{"formula": "tetragonal CeRh2B2C", "sg": "I4/mmm", "xc": "r2SCAN meta-GGA", "resistivity times mean free path along worst axis [×10⁻¹⁶ Ω m²]": 45.0}
{"formula": "monoclinic BaYF5", "sg": "C2/c", "case": "CB electrons", "xc": "r2SCAN with spin–orbit coupling", "Seebeck coefficient at 300 K (doping 1e+18 per cm³) [μV/K]": -723, "Seebeck coefficient at 300 K (doping 1e+19 per cm³) [μV/K]": -525, "Seebeck coefficient at 300 K (doping 1e+20 per cm³) [μV/K]": -327, "Seebeck coefficient at 300 K (doping 1e+21 per cm³) [μV/K]": -133}